At the PBEsol level, Ti2WCu (space group P4/mmm) shows a lowest optical-branch frequency at the BZ center (negative for an imaginary mode) of 142.8 1/cm, a directionally averaged linear coefficient of thermal expansion (CTE) at 300 K of 8.673 ×10⁻⁶ K⁻¹, a macroscopic Grüneisen parameter at 300 K of 1.570, a heat capacity at 300 K under constant pressure of 97.32 J/(mol K) and an entropy (298.15 K) of 129.64 J/(mol K). At the r²SCAN level, In2AsSb (space group Pmm2) shows a lowest optical-branch frequency at the BZ center (negative for an imaginary mode) of 34.61 1/cm, a directionally averaged linear coefficient of thermal expansion (CTE) at 300 K of 5.312 ×10⁻⁶ K⁻¹, a macroscopic Grüneisen parameter at 300 K of 0.627, a heat capacity at 300 K under constant pressure of 96.24 J/(mol K) and an entropy (298.15 K) of 166.20 J/(mol K). At the PBEsol level, otavite (cadmium carbonate) (CdCO3) (space group R-3c) (at 1.5 GPa) shows a lowest optical-branch frequency at the BZ center (negative for an imaginary mode) of 84.33 1/cm, a directionally averaged linear coefficient of thermal expansion (CTE) at 300 K of 7.222 ×10⁻⁶ K⁻¹, a macroscopic Grüneisen parameter at 300 K of 0.932, a heat capacity at 300 K under constant pressure of 81.35 J/(mol K) and an entropy (298.15 K) of 96.95 J/(mol K). Experimentally, CdCO3 (G0_2 (calcite type), R-3c) at ambient pressure has a heat capacity of 82.39 J/(mol K) (298.15 K). Experimentally, CdCO3 (R-3c) at ambient pressure has a linear thermal expansion coefficient of 19 10⁻⁶/K (along c) and a standard entropy of 25.2 cal/(mol K) (298 K). According to PBEsol, ordered Ge0.25Si0.75 (space group Fmm2) has a lowest optical-branch frequency at the BZ center (negative for an imaginary mode) of 115.8 1/cm, a directionally averaged linear coefficient of thermal expansion (CTE) at 300 K of 2.587 ×10⁻⁶ K⁻¹, a macroscopic Grüneisen parameter at 300 K of 0.388, a heat capacity at 300 K under constant pressure of 20.92 J/(mol K) and an entropy (298.15 K) of 23.41 J/(mol K). At the r²SCAN level, BiGaO3 (space group R3c) shows a lowest optical-branch frequency at the BZ center (negative for an imaginary mode) of 84.42 1/cm, a directionally averaged linear coefficient of thermal expansion (CTE) at 300 K of 9.150 ×10⁻⁶ K⁻¹, a macroscopic Grüneisen parameter at 300 K of 1.177, a heat capacity at 300 K under constant pressure of 102.25 J/(mol K) and an entropy (298.15 K) of 115.05 J/(mol K). At the r²SCAN level, InAlPBi (space group P-4m2) shows a lowest optical-branch frequency at the BZ center (negative for an imaginary mode) of 32.82 1/cm, a directionally averaged linear coefficient of thermal expansion (CTE) at 300 K of 5.375 ×10⁻⁶ K⁻¹, a macroscopic Grüneisen parameter at 300 K of 0.666, a heat capacity at 300 K under constant pressure of 92.20 J/(mol K) and an entropy (298.15 K) of 140.96 J/(mol K). According to PET-OMAD-S (machine-learned potential), InAlO3 (space group P63/mmc) has a lowest optical-branch frequency at the BZ center (negative for an imaginary mode) of 91.80 1/cm, a directionally averaged linear coefficient of thermal expansion (CTE) at 300 K of 5.484 ×10⁻⁶ K⁻¹, a linear thermal expansion coefficient perpendicular to the c axis at 300 K of 6.407 ×10⁻⁶ K⁻¹, a linear thermal expansion coefficient parallel to the c axis at 300 K of 3.638 ×10⁻⁶ K⁻¹, a macroscopic Grüneisen parameter at 300 K of 1.136 and a heat capacity at 300 K under constant pressure of 92.05 J/(mol K). According to PET-OMAD-S (machine-learned potential), BaSr2Te3 (space group P-3m1) has a lowest optical-branch frequency at the BZ center (negative for an imaginary mode) of 58.82 1/cm, a directionally averaged linear coefficient of thermal expansion (CTE) at 300 K of 15.45 ×10⁻⁶ K⁻¹, a linear thermal expansion coefficient perpendicular to the c axis at 300 K of 21.95 ×10⁻⁶ K⁻¹, a linear thermal expansion coefficient parallel to the c axis at 300 K of 2.451 ×10⁻⁶ K⁻¹, a macroscopic Grüneisen parameter at 300 K of 1.405 and a heat capacity at 300 K under constant pressure of 150.06 J/(mol K). According to PBEsol, titanium aluminide (TiAl) (space group P63/mmc) has a lowest optical-branch frequency at the BZ center (negative for an imaginary mode) of 132.4 1/cm, a directionally averaged linear coefficient of thermal expansion (CTE) at 300 K of 9.871 ×10⁻⁶ K⁻¹, a linear thermal expansion coefficient perpendicular to the c axis at 300 K of 13.11 ×10⁻⁶ K⁻¹, a linear thermal expansion coefficient parallel to the c axis at 300 K of 3.395 ×10⁻⁶ K⁻¹, a macroscopic Grüneisen parameter at 300 K of 1.363 and a heat capacity at 300 K under constant pressure of 47.50 J/(mol K). Measurements on TiAl (P4/mmm) find a linear thermal expansion coefficient of 11 10⁻⁶/K (296 to 1273 K), a linear thermal expansion coefficient of 11.43 10⁻⁶/K (293 to 1343 K), a linear thermal expansion coefficient of 10.8 10⁻⁶/K (298 K) and a heat capacity of 48.6 J/(mol K). At the PET-OMAD-S (machine-learned potential) level, MgMoN2 (space group P63/mmc) (at 3 GPa) shows a lowest optical-branch frequency at the BZ center (negative for an imaginary mode) of 126.8 1/cm, a directionally averaged linear coefficient of thermal expansion (CTE) at 300 K of 5.365 ×10⁻⁶ K⁻¹, a linear thermal expansion coefficient perpendicular to the c axis at 300 K of 4.364 ×10⁻⁶ K⁻¹, a linear thermal expansion coefficient parallel to the c axis at 300 K of 7.367 ×10⁻⁶ K⁻¹, a macroscopic Grüneisen parameter at 300 K of 1.471 and a heat capacity at 300 K under constant pressure of 66.64 J/(mol K). According to PBEsol, ordered Mg0.25Cd0.75Te (space group I-42m) has a lowest optical-branch frequency at the BZ center (negative for an imaginary mode) of 36.43 1/cm, a directionally averaged linear coefficient of thermal expansion (CTE) at 300 K of 4.360 ×10⁻⁶ K⁻¹, a macroscopic Grüneisen parameter at 300 K of 0.445, a heat capacity at 300 K under constant pressure of 48.34 J/(mol K) and an entropy (298.15 K) of 91.10 J/(mol K). At the PBEsol level, cubic tin dioxide (SnO2) (space group Pa-3) shows a lowest optical-branch frequency at the BZ center (negative for an imaginary mode) of 93.42 1/cm, a directionally averaged linear coefficient of thermal expansion (CTE) at 300 K of 5.155 ×10⁻⁶ K⁻¹, a macroscopic Grüneisen parameter at 300 K of 1.165, a heat capacity at 300 K under constant pressure of 56.94 J/(mol K) and an entropy (298.15 K) of 55.83 J/(mol K). Experimentally, SnO2 (P42/mnm) has a Grüneisen parameter of 0.88 and a standard entropy of 49.01 J/(mol K) (298 K). Experimentally, SnO2 (cassiterite, P42/mnm) has a heat capacity of 52.59 J/(mol K) (298 K). Experimentally, SnO2 (tetragonal, P42/mnm) has a linear thermal expansion coefficient of 4 10⁻⁶/K.